First-principles data

| crystal | space group | functional | specific isochoric heat capacity c_v at T = 298 K [J g⁻¹ K⁻¹] |
|---|---|---|---|
| monoclinic gadolinium tungstate | - | r²SCAN | 0.298 |
| PbAs2O6 | P-31m | r²SCAN | 0.353 |